Calculated properties

DFT (r2SCAN) gives SrLa2Co [R3m] a Sr 4d PDOS at EF (states/eV/Sr atom) of 0.76, a La 5d PDOS at EF (states/eV/La atom) of 0.67, a La 4f PDOS at EF (states/eV/La atom) of 0.056 and a Co 3d PDOS at EF (states/eV/Co atom) of 0.16. DFT (r2SCAN) gives Sc3Co2Ge3 [Cmcm] a Sc 3d PDOS at EF (states/eV/Sc atom) of 0.38, a Co 3d PDOS at EF (states/eV/Co atom) of 0.52, a Ge 4s PDOS at EF (states/eV/Ge atom) of 0.008 and a Ge 4p PDOS at EF (states/eV/Ge atom) of 0.15. DFT (r2SCAN) gives Sc3Mn2PdGe3 [Amm2] a Sc 3d PDOS at EF (states/eV/Sc atom) of 0.51, a Mn 3d PDOS at EF (states/eV/Mn atom) of 0.53, a Pd 4d PDOS at EF (states/eV/Pd atom) of 0.11, a Ge 4s PDOS at EF (states/eV/Ge atom) of 0.006 and a Ge 4p PDOS at EF (states/eV/Ge atom) of 0.094. DFT (r2SCAN) predicts that Sr2RuRh3Si4 [P-4m2] has a Sr 4d PDOS at EF (states/eV/Sr atom) of 0.26, a Ru 4d PDOS at EF (states/eV/Ru atom) of 0.49, a Rh 4d PDOS at EF (states/eV/Rh atom) of 0.22 and a Si 3p PDOS at EF (states/eV/Si atom) of 0.23. DFT (r2SCAN) gives Y6RhAg5 [Cmmm] an Y 4d PDOS at EF (states/eV/Y atom) of 0.80, a Rh 4d PDOS at EF (states/eV/Rh atom) of 0.31 and an Ag 4d PDOS at EF (states/eV/Ag atom) of 0.066. DFT (r2SCAN) predicts that CeAgAl3 [I4mm] has a Ce 5d PDOS at EF (states/eV/Ce atom) of 0.42, a Ce 4f PDOS at EF (states/eV/Ce atom) of 0.38, an Ag 4d PDOS at EF (states/eV/Ag atom) of 0.035 and an Al 3p PDOS at EF (states/eV/Al atom) of 0.16. DFT (r2SCAN) predicts that Y2ScCu3Ga4 [P-4m2] has an Y 4d PDOS at EF (states/eV/Y atom) of 0.64, a Sc 3d PDOS at EF (states/eV/Sc atom) of 0.99, a Cu 3d PDOS at EF (states/eV/Cu atom) of 0.13, a Ga 4s PDOS at EF (states/eV/Ga atom) of 0.025 and a Ga 4p PDOS at EF (states/eV/Ga atom) of 0.45. DFT (r2SCAN) gives CaAuIn2 [Cmcm] a Ca 3d PDOS at EF (states/eV/Ca atom) of 0.29, an Au 5d PDOS at EF (states/eV/Au atom) of 0.045, an In 5s PDOS at EF (states/eV/In atom) of 0.046 and an In 5p PDOS at EF (states/eV/In atom) of 0.26. DFT (r2SCAN) gives Ca2RuGa3 [P6_3/mmc] a Ca 3d PDOS at EF (states/eV/Ca atom) of 0.34, a Ru 4d PDOS at EF (states/eV/Ru atom) of 0.97, a Ga 4s PDOS at EF (states/eV/Ga atom) of 0.029 and a Ga 4p PDOS at EF (states/eV/Ga atom) of 0.44. r²SCAN+rVV10 gives CoTh2Br2 [C2/m] a Co 3d PDOS at EF (states/eV/Co atom) of 0.12, a Th 6d PDOS at EF (states/eV/Th atom) of 0.73, a Th 5f PDOS at EF (states/eV/Th atom) of 0.18 and a Br 4p PDOS at EF (states/eV/Br atom) of 0.050. DFT (r2SCAN) predicts that SrCaPd2In4 [Amm2] has a Sr 4d PDOS at EF (states/eV/Sr atom) of 0.29, a Ca 3d PDOS at EF (states/eV/Ca atom) of 0.25, a Pd 4d PDOS at EF (states/eV/Pd atom) of 0.15, an In 5s PDOS at EF (states/eV/In atom) of 0.055 and an In 5p PDOS at EF (states/eV/In atom) of 0.39. DFT (r2SCAN) gives Zr5ZnGe3 [P63/mcm] a Zr 4d PDOS at EF (states/eV/Zr atom) of 0.95, a Zn 3d PDOS at EF (states/eV/Zn atom) of 0.013, a Ge 4s PDOS at EF (states/eV/Ge atom) of 0.011 and a Ge 4p PDOS at EF (states/eV/Ge atom) of 0.14. DFT (r2SCAN) gives Mg2Ag5Zn5 [C2/m] an Ag 4d PDOS at EF (states/eV/Ag atom) of 0.029 and a Zn 3d PDOS at EF (states/eV/Zn atom) of 0.004. DFT (r2SCAN) gives Sc6Zn2CO [Fm-3m] a Sc 3d PDOS at EF (states/eV/Sc atom) of 0.35, a Zn 3d PDOS at EF (states/eV/Zn atom) of 0.007, a C 2p PDOS at EF (states/eV/C atom) of 0.012 and an O 2p PDOS at EF (states/eV/O atom) of 0.003. DFT (r2SCAN) gives Ca5Pd6Sn [Immm] a Ca 3d PDOS at EF (states/eV/Ca atom) of 0.27, a Pd 4d PDOS at EF (states/eV/Pd atom) of 0.15, a Sn 5s PDOS at EF (states/eV/Sn atom) of 0.13 and a Sn 5p PDOS at EF (states/eV/Sn atom) of 0.57. DFT (r2SCAN) predicts that Ag3ZnIn [P-1] has an Ag 4d PDOS at EF (states/eV/Ag atom) of 0.036, a Zn 3d PDOS at EF (states/eV/Zn atom) of 0.004, an In 5s PDOS at EF (states/eV/In atom) of 0.095 and an In 5p PDOS at EF (states/eV/In atom) of 0.37. r²SCAN+rVV10 gives Cs3PbCe3Te8 [R-3m] a Pb 6s PDOS at EF (states/eV/Pb atom) of 0.044, a Pb 6p PDOS at EF (states/eV/Pb atom) of 0.001, a Ce 5d PDOS at EF (states/eV/Ce atom) of 0.012, a Ce 4f PDOS at EF (states/eV/Ce atom) of 3.73, a Te 5s PDOS at EF (states/eV/Te atom) of 0.00 and a Te 5p PDOS at EF (states/eV/Te atom) of 0.034. DFT (r2SCAN) gives CaMgIn2 [P4/mmm] a Ca 3d PDOS at EF (states/eV/Ca atom) of 0.25, an In 5s PDOS at EF (states/eV/In atom) of 0.066 and an In 5p PDOS at EF (states/eV/In atom) of 0.36. DFT (r2SCAN) gives Y8PtZn2 [C2/m] an Y 4d PDOS at EF (states/eV/Y atom) of 0.81, a Pt 5d PDOS at EF (states/eV/Pt atom) of 0.30 and a Zn 3d PDOS at EF (states/eV/Zn atom) of 0.018. DFT (r2SCAN) predicts that CaScAu2Ga2 [P-3m1] has a Ca 3d PDOS at EF (states/eV/Ca atom) of 0.27, a Sc 3d PDOS at EF (states/eV/Sc atom) of 0.67, an Au 5d PDOS at EF (states/eV/Au atom) of 0.088, a Ga 4s PDOS at EF (states/eV/Ga atom) of 0.013 and a Ga 4p PDOS at EF (states/eV/Ga atom) of 0.45. DFT (r2SCAN) gives Ni3ZnGa3 [R-3m] a Ni 3d PDOS at EF (states/eV/Ni atom) of 0.60, a Zn 3d PDOS at EF (states/eV/Zn atom) of 0.015, a Ga 4s PDOS at EF (states/eV/Ga atom) of 0.057 and a Ga 4p PDOS at EF (states/eV/Ga atom) of 0.37. DFT (r2SCAN) predicts that YRuGa2 [Pnma] has an Y 4d PDOS at EF (states/eV/Y atom) of 0.37, a Ru 4d PDOS at EF (states/eV/Ru atom) of 0.47, a Ga 4s PDOS at EF (states/eV/Ga atom) of 0.015 and a Ga 4p PDOS at EF (states/eV/Ga atom) of 0.20. r²SCAN+rVV10 gives Sr2PdPtBi4 [Amm2] a Sr 4d PDOS at EF (states/eV/Sr atom) of 0.22, a Pd 4d PDOS at EF (states/eV/Pd atom) of 0.23, a Pt 5d PDOS at EF (states/eV/Pt atom) of 0.26, a Bi 6s PDOS at EF (states/eV/Bi atom) of 0.035 and a Bi 6p PDOS at EF (states/eV/Bi atom) of 0.37. DFT (r2SCAN) predicts that Sr2Ni9Ga [Cmmm] has a Sr 4d PDOS at EF (states/eV/Sr atom) of 0.18, a Ni 3d PDOS at EF (states/eV/Ni atom) of 0.82, a Ga 4s PDOS at EF (states/eV/Ga atom) of 0.048 and a Ga 4p PDOS at EF (states/eV/Ga atom) of 0.28.